{"formula": "Li3ErSc2Se6", "sg": "C2/m", "xc": "r2SCAN", "electron effective mass for density of states calculations [m_0]": 1.4, "effective density of states in the conduction band at room temperature [cm^-3]": 3.9e+19, "energy offset of the second conduction band from the first [eV]": 0.30, "mh [m_0]": 0.77, "hole DOS effective mass [m_0]": 1.9, "effective valence band density of states (300 K) [cm^-3]": 6.4e+19}
{"formula": "Na2ZnB6O11", "sg": "C2/c", "xc": "r2SCAN", "electron effective mass for density of states calculations [m_0]": 0.62, "effective density of states in the conduction band at room temperature [cm^-3]": 1.2e+19, "energy offset of the second conduction band from the first [eV]": 0.88, "mh [m_0]": 9.9, "hole DOS effective mass [m_0]": 18, "effective valence band density of states (300 K) [cm^-3]": 1.9e+21}
{"formula": "Na2Sm2Ti3O10", "sg": "I4/mmm", "xc": "r2SCAN", "electron effective mass for density of states calculations [m_0]": 1.2, "effective density of states in the conduction band at room temperature [cm^-3]": 3.1e+19, "energy offset of the second conduction band from the first [eV]": 0.16, "mh [m_0]": 3.0, "hole DOS effective mass [m_0]": 4.8, "effective valence band density of states (300 K) [cm^-3]": 2.7e+20}
{"formula": "TlHSO4", "sg": "P21/m", "xc": "r2SCAN", "electron effective mass for density of states calculations [m_0]": 1.0, "effective density of states in the conduction band at room temperature [cm^-3]": 2.5e+19, "energy offset of the second conduction band from the first [eV]": 0.00, "mh [m_0]": 2.4, "hole DOS effective mass [m_0]": 3.8, "effective valence band density of states (300 K) [cm^-3]": 1.8e+20}
{"formula": "AuGaTe", "sg": "P21/c", "xc": "r2SCAN+rVV10", "electron effective mass for density of states calculations [m_0]": 0.47, "effective density of states in the conduction band at room temperature [cm^-3]": 8.2e+18, "energy offset of the second conduction band from the first [eV]": 0.24, "mh [m_0]": 0.25, "hole DOS effective mass [m_0]": 0.64, "effective valence band density of states (300 K) [cm^-3]": 1.3e+19}
{"formula": "Li2ScTiO4", "sg": "Imm2", "xc": "r2SCAN+U", "electron effective mass for density of states calculations [m_0]": 1.2, "effective density of states in the conduction band at room temperature [cm^-3]": 3.2e+19, "energy of the next same-spin conduction band above the lowest conduction band [eV]": 0.53, "mh [m_0]": 13, "hole DOS effective mass [m_0]": 14, "effective valence band density of states (300 K) [cm^-3]": 1.3e+21}
{"formula": "C12H15N3S2", "sg": "Cc", "xc": "r2SCAN+rVV10", "electron effective mass for density of states calculations [m_0]": 12, "effective density of states in the conduction band at room temperature [cm^-3]": 1.1e+21, "energy offset of the second conduction band from the first [eV]": 0.00, "mh [m_0]": 36, "hole DOS effective mass [m_0]": 21, "effective valence band density of states (300 K) [cm^-3]": 2.4e+21}
{"formula": "Na3Ca4(PO4)3(TeO3)", "sg": "P63", "xc": "r2SCAN", "electron effective mass for density of states calculations [m_0]": 4.7, "effective density of states in the conduction band at room temperature [cm^-3]": 2.5e+20, "energy offset of the second conduction band from the first [eV]": 0.42, "hole DOS effective mass [m_0]": 22, "effective valence band density of states (300 K) [cm^-3]": 2.6e+21, "ΔE(VB1–VB2) [eV]": 0.00}
{"formula": "HfO2", "sg": "Pbca", "xc": "r2SCAN", "electron effective mass for density of states calculations [m_0]": 1.6, "effective density of states in the conduction band at room temperature [cm^-3]": 4.9e+19, "energy offset of the second conduction band from the first [eV]": 0.47, "mh [m_0]": 2.9, "hole DOS effective mass [m_0]": 4.7, "effective valence band density of states (300 K) [cm^-3]": 2.6e+20}
{"formula": "Rb2LiNpCl6", "sg": "Fm-3m", "xc": "r2SCAN+rVV10", "electron effective mass for density of states calculations [m_0]": 14, "effective density of states in the conduction band at room temperature [cm^-3]": 1.4e+21, "energy of the next same-spin conduction band above the lowest conduction band [eV]": 0.05, "energy separation to the opposite-spin conduction band minimum [eV]": 0.74, "mh [m_0]": 16, "hole DOS effective mass [m_0]": 12}
{"formula": "C16H16O2S", "sg": "P-1", "xc": "r2SCAN+rVV10", "electron effective mass for density of states calculations [m_0]": 4.8, "effective density of states in the conduction band at room temperature [cm^-3]": 2.7e+20, "energy offset of the second conduction band from the first [eV]": 0.29, "mh [m_0]": 19, "hole DOS effective mass [m_0]": 12, "effective valence band density of states (300 K) [cm^-3]": 1.1e+21}
{"formula": "RbRhIO6", "sg": "P312", "xc": "r2SCAN", "electron effective mass for density of states calculations [m_0]": 7.0, "effective density of states in the conduction band at room temperature [cm^-3]": 4.6e+20, "energy of the next same-spin conduction band above the lowest conduction band [eV]": 2.03, "energy separation to the opposite-spin conduction band minimum [eV]": 1.76, "mh [m_0]": 4.9, "hole DOS effective mass [m_0]": 3.3}
{"formula": "Ag3PO4", "sg": "P-43n", "xc": "r2SCAN", "electron effective mass for density of states calculations [m_0]": 0.40, "effective density of states in the conduction band at room temperature [cm^-3]": 6.4e+18, "energy offset of the second conduction band from the first [eV]": 3.47, "mh [m_0]": 1.7, "hole DOS effective mass [m_0]": 3.4, "effective valence band density of states (300 K) [cm^-3]": 1.6e+20}
{"formula": "Na2FeIO6", "sg": "P21/c", "xc": "r2SCAN", "electron effective mass for density of states calculations [m_0]": 0.98, "effective density of states in the conduction band at room temperature [cm^-3]": 2.4e+19, "energy of the next same-spin conduction band above the lowest conduction band [eV]": 0.47, "mh [m_0]": 1.4, "hole DOS effective mass [m_0]": 2.9, "effective valence band density of states (300 K) [cm^-3]": 1.2e+20}
{"formula": "KLiPuCl5", "sg": "C2/c", "xc": "r2SCAN+rVV10", "electron effective mass for density of states calculations [m_0]": 13, "effective density of states in the conduction band at room temperature [cm^-3]": 1.2e+21, "energy of the next same-spin conduction band above the lowest conduction band [eV]": 0.00, "energy separation to the opposite-spin conduction band minimum [eV]": 1.61, "hole DOS effective mass [m_0]": 26, "effective valence band density of states (300 K) [cm^-3]": 3.4e+21}
{"formula": "K2SrGeO4", "sg": "I-4", "xc": "r2SCAN", "electron effective mass for density of states calculations [m_0]": 0.44, "effective density of states in the conduction band at room temperature [cm^-3]": 7.3e+18, "energy offset of the second conduction band from the first [eV]": 3.23, "mh [m_0]": 9.9, "hole DOS effective mass [m_0]": 19, "effective valence band density of states (300 K) [cm^-3]": 2.1e+21}